Computed values

Zr2Pd2InSb in I-42d, electrons as charge carriers by r2SCAN with spin–orbit coupling (remark: The undoped crystal's own electrons and holes change the coefficient by 10 μV/K or more up to 10¹⁸ per cm³ at 600 K and up to 10¹⁹ at 900 K, and the second set's often at heavier doping and lower temperature too. Those values hang on the gap, and on giving electrons and holes the same relaxation time. HSE06 gives these bands a gap of 0.63 eV) -> Seebeck coefficient (1e+18 cm⁻³ doping, 300 K) -564 μV K⁻¹, Seebeck coefficient (1e+19 cm⁻³ doping, 300 K) -367 μV K⁻¹, Seebeck coefficient (1e+20 cm⁻³ doping, 300 K) -178 μV K⁻¹, Seebeck coefficient (1e+21 cm⁻³ doping, 300 K) -44 μV K⁻¹